Simulation summary

- hexagonal Pr3KTe4 (P63/mmc): r2SCAN+rVV10 (remark: 4f moments left out) total magnetic moment 0.00 μB per formula unit
- orthorhombic Al9Co3Nd2 (Cmcm): r²SCAN (remark: 4f moments left out) total magnetic moment 0.00 μB per formula unit